Simulation summary

Task: estimate the r2SCAN result for potassium electro-sodalite (Al$_3$K$_4$O$_{12}$Si$_3$) (at 300 K).
Answer: median mean free path of heat-carrying phonons 17 nm, median velocity of the phonons responsible for heat conduction 3.3 km/s and thermal-conductivity-weighted median phonon lifetime 5.7 ps

Q: What does r2SCAN give for YScOSe2 (space group P4/nmm)?
A: The calculated minimum direct energy gap is 0.17 eV.